Computed values

SnC2O6 [P21/c] by DFT (r2SCAN) => volume 11.3 Å³ per atom
TaTiB [Cmcm] by DFT (r2SCAN) => absorption of a small sphere in water (400 to 700 nm) 12 μm²/μm³, absorption of a small sphere in water (700 to 1350 nm) 5.8 μm²/μm³
YGeRuO6 [P312], double counting: following, bands: pbesol, kelvin: 600 by PBEsol+DMFT at 600 K => magnetic ions' share of the states at the poorer edge of the gap by DMFT, taken as 0 if there is no gap or a wide band sets it 51 %
Pt6TiZn [P4/mmm] by r2SCAN+SOC => calculated band gap 0.00 eV
Al5HfSc4 [P4/mmm] by DFT (r2SCAN) (remark: metallic, and in good metals electrons carry most of the heat) => bulk over shear modulus 1.67, longitudinal sound speed 6.09 km/s, transverse sound speed 3.52 km/s, mean sound speed 3.90 km/s, Debye temperature 434 K, minimum lattice thermal conductivity 1.0 W/(m K)
Ta2MnO6 [Pbcn] by r2SCAN+U => sizes of spin moments (with spin-orbit coupling, Mn) 4.23 μB
Ni13Y3B2 [P6/mmm] by DFT (r2SCAN) => net magnetic moment 0.00 μB per atom [experimental value: Ni13Y3B2 (phase not stated): saturation moment per atom 0.0139 μB (5 K, in 5 T, weak ferromagnetism)]
InGaZnO4(11-20) on top of MgF2(101), coincidence cell 2 by r2SCAN+rVV10 with HSE06 band edges => valence offset (film less substrate) 3.06 eV, conduction offset (film less substrate) -3.58 eV